Simulation summary

* W₃Ta₄ (space group I4/mmm): DFT (r2SCAN) density 17.78 g/cm³, energy above competing phases 20 meV/atom, cohesive energy 8.04 eV/atom, states at Fermi level 0.82 per eV per atom
* MoY₂O₅ (space group Pnma): r2SCAN+U density 6.46 g/cm³, energy above competing phases 33 meV/atom
* Sb₄Te₂Se (space group P3̄m1): r2SCAN+rVV10 density 5.97 g/cm³, energy above competing phases 20 meV/atom, cohesive energy 2.80 eV/atom, states at Fermi level 0.01 per eV per atom
* Li2HgCl4 (space group Fd-3m): r2SCAN+rVV10 density 3.94 g/cm³, energy above competing phases 24 meV/atom, cohesive energy 2.87 eV/atom
* Sc₂SrS₄ (space group Cmcm): DFT (r2SCAN) density 3.326 g/cm³, mean distance to the nearest neighbour 2.611 Å, lattice constant a 3.812 Å, lattice constant b 12.41 Å, lattice constant c 12.90 Å, mean distance from S to its 2 nearest neighbours 2.588 Å
* PbTa₃TiB₄ (space group Immm): DFT (r2SCAN) density 11.79 g/cm³, cohesive energy 6.98 eV/atom, states at Fermi level 0.229 per eV per atom
* VNb₂Te₄Se₂ (space group P3m1): r2SCAN+rVV10 density 6.45 g/cm³
* amorphous Zn₃₁.₆Si₁₂.₃O₅₆.₁: r2SCAN+rVV10 (remark: a learned potential made the glass) density 4.440 g/cm³, Young's modulus 82.184 GPa, mean coordination of the cations 4.163, mean bond length 1.892 Å, formation energy -2.071 eV/atom
* amorphous Hf₁₈.₅Sc₁₁.₆La₆.₂O₆₃.₇: r2SCAN+rVV10 (remark: a learned potential made the glass) density 7.301 g/cm³, Young's modulus 125.089 GPa, mean coordination of the cations 6.285, mean bond length 2.182 Å, formation energy -3.771 eV/atom
* Ca2YTe3 (space group P4/nmm): r2SCAN+rVV10 density 4.98 g/cm³, energy above competing phases 16 meV/atom, cohesive energy 4.51 eV/atom, states at Fermi level 0.21 per eV per atom
* amorphous Al₁₈.₄B₁₀.₂Ba₈.₆Si₃.₇O₅₉: r2SCAN+rVV10 (remark: a learned potential made the glass) density 3.389 g/cm³, Young's modulus 67.091 GPa, mean coordination of the cations 4.728, mean bond length 2.083 Å, formation energy -3.089 eV/atom
* Ga₂Ru₂BaB (space group P4/mmm): DFT (r2SCAN) density 7.47 g/cm³, energy above competing phases -37 meV/atom, cohesive energy 4.89 eV/atom, states at Fermi level 0.46 per eV per atom
* Pb₃Sr (space group R3̄m): DFT (r2SCAN) density 9.226 g/cm³, mean distance to the nearest neighbour 3.390 Å, lattice constant a 7.124 Å, lattice constant c 26.14 Å, mean distance from the Sr site to its 12 nearest neighbours 3.598 Å
* amorphous nickel-boron (74 at.% Ni and 26 at.% B): DFT (r2SCAN) (remark: a learned potential made the glass) density 8.241 g/cm³, mean coordination 11.743, mean bond length 2.346 Å, formation energy -0.122 eV/atom
* delta-V₂LiO₅: DFT (r2SCAN) density 3.16 g/cm³, energy above competing phases 37 meV/atom, cohesive energy 5.70 eV/atom
* Nb₄Ti₄C₅N₃ (space group R3̄m): DFT (r2SCAN) density 6.59 g/cm³, cohesive energy 7.21 eV/atom, states at Fermi level 0.342 per eV per atom